Simulation summary

Compound & Space group & Method & Result \\
\hline
Ca$_{8}$Pt$_{2}$Au$_{3}$ & #65 & r2SCAN & number of electrons in occupied 5d states per Pt atom 9.6; centre of gravity of the occupied Pt 5d states with respect to the Fermi energy -3.11 eV; number of electrons in occupied 5d states per Au atom 9.8; centre of gravity of the occupied Au 5d states with respect to the Fermi energy -4.97 eV \\
Y6PtSe4 & Cmcm & r2SCAN & N(E$_{F}$) including spin-orbit coupling 0.41 per eV per atom \\